With r2SCAN, we obtain for ZnAu₂Ag₂ (Cmc2₁) a density of states at the Fermi energy including spin-orbit interaction of 0.25 per eV per atom.
With rigid-ion Morse (force field), we obtain for SrCa4O5 (C2/m) a lowest Γ-point phonon frequency excluding acoustic modes (imaginary reported as negative) of 121.7 cm-1.
Calculations on C6H8MnN10O2 (Aea2) with HSE06 yield a calculated smallest direct band-gap energy E_g,dir of 4.29 eV.
With r2SCAN, we obtain for Nb₂MgS₆ (C2/m) (in the MgV₂S₆ lattice) a lowest Γ-point phonon frequency excluding acoustic modes (imaginary reported as negative) of 46.35 cm-1, a ⟨ε_∞⟩ of 7.998 and a direction-averaged n(0) of 2.828.
Calculations on SnS₂ (R3̄m) (biaxially strained by +1.5% in the (101̄0) plane) with r²SCAN+D3(BJ) yield an average electron effective mass of 0.53 m_0.
Calculations on Te vacancy in Y2TeSe2 (Immm) with r²SCAN+rVV10 with HSE06 band edges (remark: further charges may be stable) yield an emission FWHM at room temperature for hole capture in charge state +1 of 0.40 eV.
With HSE06, we obtain for TaZrScO₆ (P4₂nm) an electronic contribution to the dielectric constant of 4.40, a n of 2.10, a Δn of 0.111, a normal-incidence reflectivity from ε_∞ of 0.126 and an electronic part of the polarisability (α_el) of 13.9 Å³ per formula unit.
Calculations on CuYCaAs₂ (P6₃mc) with r2SCAN yield an arsenic 4p band centre (filled states only, Fermi level at zero) of -2.82 eV.